Computed values

Crystal  Space group  Functional  Remark  Result
tetragonal GeSe2  No. 92  r²SCAN+rVV10  -  cell volume V 320.4 Å³; number of atoms in the cell 12
tetragonal YAgSb2  No. 129  DFT-r2SCAN  -  cell volume V (Z = 2) 196.9 Å³
monoclinic B4O5N3H7  No. 4  HSE06+D3  -  cell volume V 326.4 Å³; number of formula units Z 2
tetragonal ordered In0.5Sc0.5N  No. 122  PET-OMAD-S (machine-learned potential)  -  cell volume V 237.3 Å³; number of atoms in the cell 16
tetragonal Co2ZrSi2  No. 139  DFT-PBEsol  -  cell volume V (Z = 2) 131.5 Å³
cubic Sc6SiGeC2  No. 225  DFT-HSE06  -  cell volume V (40 atoms) 690.0 Å³
rhombohedral Pt3In5  No. 166  DFT-r2SCAN  -  cell volume V (hexagonal axes) 500.2 Å³; number of formula units Z 3
rhombohedral Eu2OTe  No. 166  DFT-PBE  -  cell volume V (hexagonal axes, 12 atoms) 288.9 Å³; volume per atom 24.08 Å³
cubic TaRu2  No. 227  PET-MAD-S 1.6 (machine-learned potential)  -  cell volume V (Z = 8) 366.9 Å³; volume per atom 15.29 Å³
Cd3SeTe2  Imm2  DFT-r2SCAN  -  cell volume V (12 atoms) 396.2 Å³; volume per atom 33.02 Å³
monoclinic Pt4Se3S5  No. 6  BEEF-vdW  doubtful: it relaxed to a cell whose proportions differ from the given one's by over 8%  cell volume V 275.4 Å³; number of formula units Z 1; volume per atom 22.95 Å³
orthorhombic SiO(OH)F  No. 19  r²SCAN+rVV10  -  cell volume V (20 atoms) 222.2 Å³; volume per atom 11.11 Å³
cubic ScTiRu2  No. 225  r²SCAN+rVV10  -  cell volume V 241.8 Å³; number of atoms in the cell 16; volume per atom 15.11 Å³
trigonal PdPtSbAs  No. 156  PET-OMAD-S (machine-learned potential)  -  cell volume V 75.84 Å³; number of formula units Z 1
monoclinic V2MnPd8  No. 12  DFT-r2SCAN  -  cell volume V (Z = 2) 323.4 Å³
Zr3IrCoNiAl3  P-6  DFT-HSE06  doubtful: it relaxed to a cell whose proportions differ from the given one's by over 8%  cell volume V 144.9 Å³; number of formula units Z 1; volume per atom 16.10 Å³